An Agᵢ center in a-Y₄₀O₆₀ was studied in DFT-HSE06 (remark: this method missed its lab check; a learned potential made the glass), where its standard deviation over sites of the vertical charge transition level above the VBM, charge +3 to +2 equals 1.04 eV, its standard deviation over sites of the vertical charge transition level above the VBM, charge +2 to +1 equals 0.14 eV, its standard deviation over sites of the vertical charge transition level above the VBM, charge 0 to +1 equals 0.39 eV, its standard deviation over sites of the vertical charge transition level above the VBM, charge 0 to -1 equals 0.36 eV and its standard deviation over sites of the vertical charge transition level above the VBM, charge -1 to 0 equals 0.39 eV. A Mo_Si center in a-Si₃₆.₃₆N₁₈.₁₈O₄₅.₄₅ was studied in DFT-HSE06 (remark: this method missed its lab check in oxides; a learned potential made the glass; HSE06 spreads holes too much in silica; only 3 of 6 sites gave a value; often inside a band), where its standard deviation over sites of the vertical charge transition level above the VBM, charge +1 to +2 equals 0.31 eV. Ti on Al's site in amorphous Al3O3N was studied in DFT-HSE06 (remark: this method missed its lab check in oxides; a learned potential made the glass; only 2 of 6 sites gave a value), where its standard deviation over sites of the vertical charge transition level above the VBM, charge 0 to -1 equals 0.49 eV. Within DFT-HSE06, a Br_O center in a-Ta₂₈.₅₇O₇₁.₄₃ (remark: this method missed its lab check; a learned potential made the glass) is found to have a standard deviation over sites of the vertical charge transition level above the VBM, charge 0 to +1 of 0.40 eV. An arsenic dopant on a gallium site in InGaZnO4 glass was studied in DFT-HSE06 (remark: this method missed its lab check; a learned potential made the glass), where its standard deviation over sites of the vertical charge transition level above the VBM, charge +1 to +2 equals 0.40 eV and its standard deviation over sites of the vertical charge transition level above the VBM, charge 0 to +1 equals 0.11 eV. A P_Si center in a-Zr₁₆.₆₇Si₁₆.₆₇O₆₆.₆₇ was studied in DFT-HSE06 (remark: this method missed its lab check; a learned potential made the glass), where its standard deviation over sites of the vertical charge transition level above the VBM, charge -1 to 0 equals 0.35 eV.